Computed values

formula	symmetry	functional	unit cell volume [Å³]	number of formula units Z
trigonal Ta5VC6	P-3m1	PET-OMat-S (machine-learned potential)	130.6	1